First-principles data

ilmenite-type ZnSnO$_3$ | DFT (PBE) | unit-cell volume (hexagonal axes) 358.0 Å³ | number of formula units Z 6
orthorhombic ScSbS$_3$ [Pnma] | r2SCAN+rVV10 | unit-cell volume (Z = 4) 478.2 Å³ | volume per atom 23.91 Å³
monoclinic Sr$_2$Cd$_4$AlInSi$_2$ [C2] | DFT (PBEsol) | unit-cell volume 462.4 Å³ | number of formula units Z 2
zinc blende HgSe [F$\bar{4}$3m] | SevenNet-l3i5 (machine-learned potential) | unit-cell volume (Z = 4) 247.3 Å³ | volume per atom 30.91 Å³
orthorhombic ZrSnS$_3$ [Pnma] | B3LYP (remark: it relaxed far from the starting structure) | unit-cell volume (Z = 4) 573.6 Å³
tetragonal TiMo$_2$Al$_2$ [P4/mbm] | optB88-vdW | unit-cell volume (Z = 2) 156.1 Å³
Na2YGaCl6 [R3] | r2SCAN+rVV10 | unit-cell volume (hexagonal axes) 801.0 Å³ | number of formula units Z 3
trigonal Co$_2$NbTe$_6$ [P$\bar{3}$m1] | r2SCAN+rVV10 | unit-cell volume 1739 Å³ | number of atoms in the cell 72
Hg2Zn2SeTe3 [P3m1] | r2SCAN meta-GGA | unit-cell volume (8 atoms) 244.7 Å³ | volume per atom 30.59 Å³
triclinic Ca$_3$At$_2$I$_4$ [P$\bar{1}$] | rVV10 | unit-cell volume 369.9 Å³ | number of atoms in the cell 9
YSeF [R-3m] | r2SCAN+rVV10 | unit-cell volume (hexagonal axes) 378.0 Å³ | number of formula units Z 6
monoclinic SbB$_3$O$_6$ [C2] | r2SCAN meta-GGA | unit-cell volume 220.8 Å³ | number of formula units Z 2
HfNbC2 [P4/mmm] | DFT (PBEsol) | unit-cell volume 46.27 Å³ | number of formula units Z 1 | volume per atom 11.57 Å³
orthorhombic Ca$_3$Zn$_2$Ge$_3$ [Cmcm] | r2SCAN meta-GGA | unit-cell volume (Z = 4) 717.1 Å³
orthorhombic Fr$_2$ZnPb [Cmcm] | r2SCAN meta-GGA | unit-cell volume (16 atoms) 757.9 Å³ | volume per atom 47.37 Å³
rhombohedral Sr$_3$Ag [R$\bar{3}$c] | r2SCAN meta-GGA | unit-cell volume (hexagonal axes) 1142 Å³ | number of formula units Z 6
hexagonal Y$_2$AgCuO$_4$ [P$\bar{6}$m2] | r2SCAN+rVV10 | unit-cell volume 126.0 Å³ | number of formula units Z 1
Ta2WB6 [R-3m] | r2SCAN meta-GGA | unit-cell volume (hexagonal axes) 244.3 Å³ | number of formula units Z 3
monoclinic SrNbVO$_6$ [Cm] | r2SCAN meta-GGA | unit-cell volume 248.8 Å³ | number of atoms in the cell 18 | volume per atom 13.82 Å³
Hf4BN3 [Pm-3m] | r2SCAN meta-GGA | unit-cell volume (Z = 1) 96.80 Å³ | volume per atom 12.10 Å³
CoMn2TaO6 [P1] | r2SCAN meta-GGA | unit-cell volume (10 atoms) 108.6 Å³
rhombohedral NaScTi$_2$O$_6$ [R3] | HSE06 hybrid DFT | unit-cell volume (hexagonal axes, Z = 3) 326.7 Å³
cubic MoPd [Pm$\bar{3}$m] | OFR2 | unit-cell volume 30.49 Å³ | number of atoms in the cell 2
Y5Ir [C2/m] | r2SCAN meta-GGA | unit-cell volume 349.3 Å³ | number of formula units Z 2
MgCd4S4Te [I-4m2] | r2SCAN meta-GGA | unit-cell volume (20 atoms) 532.4 Å³
tetragonal Ru$_2$Ni$_3$Ag [P4/mmm] | PET-OMat-S (machine-learned potential) | unit-cell volume (Z = 1) 77.53 Å³
trigonal Ba$_5$Cr$_5$O$_{14}$ [P$\bar{3}$m1] | r2SCAN+U | unit-cell volume (24 atoms) 340.6 Å³
CdHgSe2 [P-4m2] | PET-OMAD-S (machine-learned potential) | unit-cell volume 113.8 Å³ | number of formula units Z 1 | volume per atom 28.46 Å³
CrO3 [Pmc21] | r2SCAN+rVV10 | unit-cell volume 107.6 Å³ | number of formula units Z 2
reidite (ZrSiO$_4$) [I4$_1$/a] | PET-MAD-S 1.6 (machine-learned potential) | unit-cell volume 236.3 Å³ | number of atoms in the cell 24
cristobalite-type BPO$_4$ | r2SCAN meta-GGA | unit-cell volume (Z = 2) 126.1 Å³ | volume per atom 10.51 Å³
tetragonal ordered HfIn$_{0.5}$Ga$_{0.5}$ [P4/mmm] | PET-OMat-S (machine-learned potential) | unit-cell volume (4 atoms) 80.15 Å³